Formula & Space group & Theory & Remark & Result \\
\hline
Sc(CN2)Cl & Pmma & r2SCAN & - & unit cell volume 170.1 Å³; number of atoms in the cell 10; volume per atom 17.01 Å³ \\
TiFe2Co2Au & Imm2 & r2SCAN & doubtful & cell volume V 156.7 Å³; number of formula units Z 2 \\